DFT results

K2WBr4F2 [C2/m, monoclinic] | r²SCAN+U+rVV10 | unit cell volume 475.9 Å³ | number of formula units Z 2
TiMo$_2$S$_3$Se$_3$ [P3m1] | PBE+D3(BJ) | unit-cell volume 167.6 Å³ | number of formula units Z 1 | volume per atom 18.62 Å³